Calculated properties

Sc₅Al₂Te₂ (Cmce), neutral Te vacancy, Te-rich growth conditions
functional: r2SCAN
formation energy before relaxation: 4.22 eV
change in total magnetic moment: 0.4 μB

AgCuZrTe₃ (C2/m)
functional: HSE06+SOC
ratio of electrical conductivity to relaxation time at 300 K without doping: 6.7e-05 ×10¹⁸ per Ω m s
ratio of electrical conductivity to relaxation time at 600 K without doping: 0.033 ×10¹⁸ per Ω m s
ratio of electrical conductivity to relaxation time at 900 K without doping: 0.32 ×10¹⁸ per Ω m s

HfNbCu₂Si₄ (P4mm)
functional: r2SCAN
Si 3p orbital occupancy per atom: 2.9
band center ε_3p − EF of occupied Si states: -3.84 eV

Sr2Zn2O2TeS (P3m1), holes
functional: r²SCAN+SOC
remark: The undoped crystal's own electrons and holes change the coefficient by 10 μV/K or more up to 10¹⁸ per cm³ at 900 K, and the second set's often at heavier doping and lower temperature too. Those values hang on the gap, and on giving electrons and holes the same relaxation time. r2SCAN usually makes a gap too narrow. HSE06 gives these bands a gap of 1.30 eV
maximum PF/τ at 300 K: 4.4 ×10¹⁰ W/(m K² s)
maximum PF/τ at 600 K: 7.5 ×10¹⁰ W/(m K² s)
maximum PF/τ at 900 K: 10 ×10¹⁰ W/(m K² s)

Ca₂Fe₂O₅ (Fmmm)
functional: r²SCAN+U
energy above hull (E_hull): 18 meV/atom
D_calc: 4.00 g/cm^3
measured: Ca2Fe2O5 (Pnma): density = 4.01 g/cm³

Y3ZnGa3Ge2 (P31m), neutral O interstitial, 27-atom cell, from the pure elements
functional: HSE06
remark: doubtful: it includes the strain energy of another functional's geometry
formation energy E_f: -2.87 eV

Ti2VIn (P4/mmm)
functional: r2SCAN
plasma frequency: 2.62 eV
rms electron group velocity at EF: 2.60 ×10⁵ m/s
ρ0λ product: 20.8 ×10⁻¹⁶ Ω m²
lowest plasma frequency ωp: 1.14 eV
plasma frequency along the direction where it is highest: 3.10 eV
ρλ product along the best axis: 15.3 ×10⁻¹⁶ Ω m²

β-TeO2 (Pbca)
functional: r²SCAN+rVV10
stiffness coefficient c11: 179 GPa
stiffness coefficient c12: 13.0 GPa
stiffness coefficient c13: 9.2 GPa
stiffness coefficient c22: 76.5 GPa
stiffness coefficient c23: 22.0 GPa
stiffness coefficient c33: 32.6 GPa

MgCu4Sn (F-43m)
functional: r²SCAN+SOC
remark: The undoped crystal's own electrons and holes change the coefficient by 10 μV/K or more up to 10²¹ per cm³ at 300 K, up to 10²¹ at 600 K and up to 10²¹ at 900 K, and the second set's often at heavier doping and lower temperature too. Those values hang on the overlap, and on giving electrons and holes the same relaxation time. r2SCAN can close a real gap. HSE06 gives these bands no gap
ratio of electrical conductivity to relaxation time at 300 K without doping: 370 ×10¹⁸ per Ω m s
ratio of electrical conductivity to relaxation time at 600 K without doping: 370 ×10¹⁸ per Ω m s
ratio of electrical conductivity to relaxation time at 900 K without doping: 380 ×10¹⁸ per Ω m s

Zr6Ta3Ir2Rh (Cmmm)
functional: PBEsol
wavenumber of the lowest-lying optical phonon at the Brillouin zone centre (negative if imaginary): 38.16 1/cm

ordered Mg₀.₂₅Cd₀.₇₅O (Cmmm), 300 K
functional: r2SCAN
κL along a: 5.3 W m-1 K-1
κL,b: 5.2 W m-1 K-1
κL along c: 5.6 W m-1 K-1

K₂HgO₂ (001) on a SrS (100) substrate
functional: r²SCAN+rVV10
interfacial work of separation: 0.283 J/m^2
shortest interatomic distance across the interface: 2.51 angstrom
dipole potential step across the interface: -1.23 eV